Calculated properties

AuNb2Se6 (C2/m, no. 12) by r2SCAN+rVV10 → wavelength (dip in reflectance) 400 nm, reflectance (dip in reflectance) 35 %
Ba2ZnGa2 (Immm, no. 71) by DFT (r2SCAN) → wavelength (dip in reflectance) 450 nm, reflectance (dip in reflectance) 41 %
Ba4SrInAl5 (P-6m2) by DFT (r2SCAN) → wavelength (dip in reflectance) 490 nm, reflectance (dip in reflectance) 45 %
Ba2CaIr (Immm) by r2SCAN+rVV10 → wavelength (dip in reflectance) 530 nm, reflectance (dip in reflectance) 37 %